CaLaRh$_{2}$In$_{4}$ in No. 38 | r2SCAN | imaginary dielectric function ε$_{2}$ (interband only) at 3 eV: 15 | imaginary dielectric function ε$_{2}$ (interband only) at 5 eV: 7.7
YRuPd$_{2}$B in No. 123 | r2SCAN | imaginary dielectric function ε$_{2}$ (interband only) at 3 eV: 15 | imaginary dielectric function ε$_{2}$ (interband only) at 5 eV: 9.0
Ti$_{3}$VGe$_{2}$C$_{2}$ in No. 156 | r2SCAN | imaginary dielectric function ε$_{2}$ (interband only) at 3 eV: 15 | imaginary dielectric function ε$_{2}$ (interband only) at 5 eV: 13
Ru$_{3}$Ir in No. 194 | r2SCAN | imaginary dielectric function ε$_{2}$ (interband only) at 0.5 eV: 45 | imaginary dielectric function ε$_{2}$ (interband only) at 0.75 eV: 39 | imaginary dielectric function ε$_{2}$ (interband only) at 1 eV: 38 | imaginary dielectric function ε$_{2}$ (interband only) at 1.25 eV: 35 | imaginary dielectric function ε$_{2}$ (interband only) at 1.5 eV: 40 | imaginary dielectric function ε$_{2}$ (interband only) at 2 eV: 48
Ag7S5 in C2/m | r2SCAN | imaginary dielectric function ε$_{2}$ (interband only) at 0.5 eV: 19 | imaginary dielectric function ε$_{2}$ (interband only) at 0.75 eV: 21 | imaginary dielectric function ε$_{2}$ (interband only) at 1 eV: 22 | imaginary dielectric function ε$_{2}$ (interband only) at 1.25 eV: 22 | imaginary dielectric function ε$_{2}$ (interband only) at 1.5 eV: 7.5 | imaginary dielectric function ε$_{2}$ (interband only) at 2 eV: 2.6
Fe$_{6}$IrSi in No. 123 | r2SCAN | imaginary dielectric function ε$_{2}$ (interband only) at 0.5 eV: 68 | imaginary dielectric function ε$_{2}$ (interband only) at 0.75 eV: 44 | imaginary dielectric function ε$_{2}$ (interband only) at 1 eV: 39 | imaginary dielectric function ε$_{2}$ (interband only) at 1.25 eV: 37 | imaginary dielectric function ε$_{2}$ (interband only) at 1.5 eV: 29 | imaginary dielectric function ε$_{2}$ (interband only) at 2 eV: 22
NbB$_{2}$ in No. 141 | r2SCAN | imaginary dielectric function ε$_{2}$ (interband only) at 3 eV: 5.7 | imaginary dielectric function ε$_{2}$ (interband only) at 5 eV: 9.3
stannite Cu$_{2}$HgGeTe$_{4}$ in No. 121 | r2SCAN+rVV10 | imaginary dielectric function ε$_{2}$ (interband only) at 0.5 eV: 4.8 | imaginary dielectric function ε$_{2}$ (interband only) at 0.75 eV: 6.0 | imaginary dielectric function ε$_{2}$ (interband only) at 1 eV: 9.0 | imaginary dielectric function ε$_{2}$ (interband only) at 1.25 eV: 15 | imaginary dielectric function ε$_{2}$ (interband only) at 1.5 eV: 10 | imaginary dielectric function ε$_{2}$ (interband only) at 2 eV: 8.8
LaYMg$_{2}$ in No. 123 | r2SCAN | imaginary dielectric function ε$_{2}$ (interband only) at 0.5 eV: 46 | imaginary dielectric function ε$_{2}$ (interband only) at 0.75 eV: 31 | imaginary dielectric function ε$_{2}$ (interband only) at 1 eV: 34 | imaginary dielectric function ε$_{2}$ (interband only) at 1.25 eV: 30 | imaginary dielectric function ε$_{2}$ (interband only) at 1.5 eV: 24 | imaginary dielectric function ε$_{2}$ (interband only) at 2 eV: 18
Ni$_{5}$PdSbTe$_{2}$ in No. 107 | r2SCAN | imaginary dielectric function ε$_{2}$ (interband only) at 3 eV: 7.2 | imaginary dielectric function ε$_{2}$ (interband only) at 5 eV: 7.3
LaBi3 in Cmcm | r2SCAN+rVV10 | imaginary dielectric function ε$_{2}$ (interband only) at 3 eV: 12 | imaginary dielectric function ε$_{2}$ (interband only) at 5 eV: 6.1
Nb$_{3}$CP in No. 63 | r2SCAN | imaginary dielectric function ε$_{2}$ (interband only) at 0.5 eV: 87 | imaginary dielectric function ε$_{2}$ (interband only) at 0.75 eV: 54 | imaginary dielectric function ε$_{2}$ (interband only) at 1 eV: 44 | imaginary dielectric function ε$_{2}$ (interband only) at 1.25 eV: 34 | imaginary dielectric function ε$_{2}$ (interband only) at 1.5 eV: 23 | imaginary dielectric function ε$_{2}$ (interband only) at 2 eV: 20
Y$_{2}$Cu$_{6}$Al in No. 164 | r2SCAN | imaginary dielectric function ε$_{2}$ (interband only) at 3 eV: 7.0 | imaginary dielectric function ε$_{2}$ (interband only) at 5 eV: 6.1
Mg$_{2}$PdPt in No. 65 | r2SCAN | imaginary dielectric function ε$_{2}$ (interband only) at 3 eV: 8.5 | imaginary dielectric function ε$_{2}$ (interband only) at 5 eV: 4.5
NiTiS2 in Pnma | r2SCAN | imaginary dielectric function ε$_{2}$ (interband only) at 0.5 eV: 26 | imaginary dielectric function ε$_{2}$ (interband only) at 0.75 eV: 41 | imaginary dielectric function ε$_{2}$ (interband only) at 1 eV: 32 | imaginary dielectric function ε$_{2}$ (interband only) at 1.25 eV: 21 | imaginary dielectric function ε$_{2}$ (interband only) at 1.5 eV: 18 | imaginary dielectric function ε$_{2}$ (interband only) at 2 eV: 15
Pd$_{8}$As$_{2}$Te in No. 12 | r2SCAN | imaginary dielectric function ε$_{2}$ (interband only) at 3 eV: 12 | imaginary dielectric function ε$_{2}$ (interband only) at 5 eV: 6.2
Au$_{9}$Zn$_{4}$ in No. 87 | r2SCAN | imaginary dielectric function ε$_{2}$ (interband only) at 0.5 eV: 94 | imaginary dielectric function ε$_{2}$ (interband only) at 0.75 eV: 38 | imaginary dielectric function ε$_{2}$ (interband only) at 1 eV: 19 | imaginary dielectric function ε$_{2}$ (interband only) at 1.25 eV: 12 | imaginary dielectric function ε$_{2}$ (interband only) at 1.5 eV: 8.2 | imaginary dielectric function ε$_{2}$ (interband only) at 2 eV: 7.1
TiTeSe in No. 11 | r2SCAN+rVV10 | imaginary dielectric function ε$_{2}$ (interband only) at 3 eV: 9.6 | imaginary dielectric function ε$_{2}$ (interband only) at 5 eV: 5.4
ZrNiRhPt in No. 47 | r2SCAN | imaginary dielectric function ε$_{2}$ (interband only) at 3 eV: 27 | imaginary dielectric function ε$_{2}$ (interband only) at 5 eV: 8.9
Zr3CoNi in C2/m | r2SCAN | imaginary dielectric function ε$_{2}$ (interband only) at 0.5 eV: 96 | imaginary dielectric function ε$_{2}$ (interband only) at 0.75 eV: 72 | imaginary dielectric function ε$_{2}$ (interband only) at 1 eV: 59 | imaginary dielectric function ε$_{2}$ (interband only) at 1.25 eV: 44 | imaginary dielectric function ε$_{2}$ (interband only) at 1.5 eV: 34 | imaginary dielectric function ε$_{2}$ (interband only) at 2 eV: 23
La$_{4}$ZnAl$_{3}$ in No. 123 | r2SCAN | imaginary dielectric function ε$_{2}$ (interband only) at 3 eV: 10 | imaginary dielectric function ε$_{2}$ (interband only) at 5 eV: 4.5
LiBiSn$_{2}$Se$_{4}$ in No. 10 | r2SCAN+rVV10 | imaginary dielectric function ε$_{2}$ (interband only) at 0.5 eV: 8.8 | imaginary dielectric function ε$_{2}$ (interband only) at 0.75 eV: 12 | imaginary dielectric function ε$_{2}$ (interband only) at 1 eV: 18 | imaginary dielectric function ε$_{2}$ (interband only) at 1.25 eV: 22 | imaginary dielectric function ε$_{2}$ (interband only) at 1.5 eV: 28 | imaginary dielectric function ε$_{2}$ (interband only) at 2 eV: 29
K$_{3}$Na$_{4}$Hg$_{4}$ in No. 71 | r2SCAN | imaginary dielectric function ε$_{2}$ (interband only) at 0.5 eV: 53 | imaginary dielectric function ε$_{2}$ (interband only) at 0.75 eV: 32 | imaginary dielectric function ε$_{2}$ (interband only) at 1 eV: 25 | imaginary dielectric function ε$_{2}$ (interband only) at 1.25 eV: 23 | imaginary dielectric function ε$_{2}$ (interband only) at 1.5 eV: 14 | imaginary dielectric function ε$_{2}$ (interband only) at 2 eV: 5.5
Pt5AgP in P4/mmm | r2SCAN | imaginary dielectric function ε$_{2}$ (interband only) at 3 eV: 12 | imaginary dielectric function ε$_{2}$ (interband only) at 5 eV: 6.4
Mg2Rh5Ge in Pbam | r2SCAN | imaginary dielectric function ε$_{2}$ (interband only) at 3 eV: 12 | imaginary dielectric function ε$_{2}$ (interband only) at 5 eV: 5.1
ZrCo$_{6}$Ge$_{6}$ in No. 71 | r2SCAN | imaginary dielectric function ε$_{2}$ (interband only) at 3 eV: 14 | imaginary dielectric function ε$_{2}$ (interband only) at 5 eV: 15
LaScPt$_{2}$Al in No. 119 | r2SCAN | imaginary dielectric function ε$_{2}$ (interband only) at 3 eV: 10 | imaginary dielectric function ε$_{2}$ (interband only) at 5 eV: 7.0
Ti$_{4}$IrZn in No. 12 | r2SCAN | imaginary dielectric function ε$_{2}$ (interband only) at 0.5 eV: 44 | imaginary dielectric function ε$_{2}$ (interband only) at 0.75 eV: 42 | imaginary dielectric function ε$_{2}$ (interband only) at 1 eV: 42 | imaginary dielectric function ε$_{2}$ (interband only) at 1.25 eV: 37 | imaginary dielectric function ε$_{2}$ (interband only) at 1.5 eV: 34 | imaginary dielectric function ε$_{2}$ (interband only) at 2 eV: 30
MgPt$_{7}$Ge$_{2}$Bi$_{2}$ in No. 139 | r2SCAN | imaginary dielectric function ε$_{2}$ (interband only) at 0.5 eV: 108 | imaginary dielectric function ε$_{2}$ (interband only) at 0.75 eV: 70 | imaginary dielectric function ε$_{2}$ (interband only) at 1 eV: 45 | imaginary dielectric function ε$_{2}$ (interband only) at 1.25 eV: 35 | imaginary dielectric function ε$_{2}$ (interband only) at 1.5 eV: 27 | imaginary dielectric function ε$_{2}$ (interband only) at 2 eV: 22
La$_{2}$Rh$_{4}$AlSi$_{3}$ in No. 115 | r2SCAN | imaginary dielectric function ε$_{2}$ (interband only) at 3 eV: 12 | imaginary dielectric function ε$_{2}$ (interband only) at 5 eV: 8.1
CaAgAu$_{4}$In$_{2}$ in No. 166 | r2SCAN | imaginary dielectric function ε$_{2}$ (interband only) at 3 eV: 7.0 | imaginary dielectric function ε$_{2}$ (interband only) at 5 eV: 4.9
Li$_{4}$Ba in No. 194 | r2SCAN | imaginary dielectric function ε$_{2}$ (interband only) at 3 eV: 1.1 | imaginary dielectric function ε$_{2}$ (interband only) at 5 eV: 0.77